Computed values

Within SevenNet-l3i5+D3(BJ) (machine-learned potential), GaAl6N7 (R3m) is found to have a volume of the conventional unit cell (hexagonal axes) of 444.5 Å³, a number of atoms in the cell of 42 and a volume per atom of 10.58 Å³. Ir2Al3 (I4/mmm) was studied in MACE-MPA-0 (machine-learned potential), where its volume of the conventional unit cell (10 atoms) equals 139.3 Å³ and its volume per atom equals 13.93 Å³. MoNb4N5 (P-6m2) was studied in PET-MAD-S 1.6 (machine-learned potential), where its volume of the conventional unit cell (Z = 1) equals 107.6 Å³ and its volume per atom equals 10.76 Å³. Within r2SCAN, hcp sodium is found to have a volume of the conventional unit cell of 75.26 Å³ and a number of atoms in the cell of 2. Within r2SCAN+rVV10, InSb3S6 (C2/m) is found to have a volume of the conventional unit cell (40 atoms) of 959.6 Å³. Within r2SCAN+rVV10, Cs2ZnZrSe4 (Fddd) is found to have a volume of the conventional unit cell of 2250 Å³ and a number of formula units Z of 8. SrTi2ZrO6 (R32) was studied in PBE, where its volume of the conventional unit cell (hexagonal axes) equals 358.2 Å³, its number of formula units Z equals 3 and its volume per atom equals 11.94 Å³. V2WSi6 (C222) was studied in r2SCAN, where its volume of the conventional unit cell equals 230.6 Å³ and its number of formula units Z equals 2. BaAg2SbCl8 (P-1) was studied in r2SCAN+rVV10, where its volume of the conventional unit cell equals 333.8 Å³, its number of formula units Z equals 1 and its volume per atom equals 27.82 Å³. Cu2Ta3NbO11 (Cc) was studied in r2SCAN+U, where its volume of the conventional unit cell equals 835.7 Å³ and its number of formula units Z equals 4. Within r2SCAN, HfZr2Ru4Ge2Si2 (Immm) is found to have a volume of the conventional unit cell of 350.5 Å³ and a number of formula units Z of 2. LaYTe2 (R3m) was studied in r2SCAN+rVV10, where its volume of the conventional unit cell (hexagonal axes) equals 377.6 Å³, its number of formula units Z equals 3 and its volume per atom equals 31.47 Å³.